Ta4Cu2O11 [#15] | DFT-r2SCAN | magnetic moment per formula unit 0.00 μB
SnNbTi2 [#225] | DFT-r2SCAN (remark: the magnetic order is undecided) | magnetic moment per formula unit 0.00 μB
Cu8NiCoPt4 [#10] | DFT-r2SCAN (remark: another spin order may be lower) | magnetic moment per formula unit 2.31 μB
Ag2GaTe3 [Cc] | DFT-r2SCAN | magnetic moment per formula unit 0.00 μB
HfMgCl6 [#163] | r2SCAN+rVV10 | magnetic moment per formula unit 0.00 μB
TiBe13 [Fm-3c] | r2SCAN+rVV10 | magnetic moment per formula unit 0.00 μB
CrMoNb6 [#139] | DFT-r2SCAN | magnetic moment per formula unit 1.1 μB
Sn3Mn [#64] | DFT-r2SCAN | magnetic moment per formula unit 0.00 μB
GaCe3C [#221] | DFT-r2SCAN | magnetic moment per formula unit 2.43 μB
Ir4Fe3Si [#139] | PBEsol+SOC (remark: not the ground state) | magnetic moment per formula unit 8.12 μB
ReTiSe4 [#187] | DFT-PBEsol | magnetic moment per formula unit 0.00 μB
Ti2Ga2O7 [#15] | DFT-r2SCAN | magnetic moment per formula unit 0.00 μB
CrSiO3 [#69] | r2SCAN+U | magnetic moment per formula unit 0.00 μB
MnNi6Zn5 [Cmmm] | DFT-r2SCAN | magnetic moment per formula unit 0.00 μB
ZnLiKCl4 [#3] | r2SCANh | magnetic moment per formula unit 0.00 μB
CsNaFe4As4 [P4/mmm] | DFT-r2SCAN | magnetic moment per formula unit 0.00 μB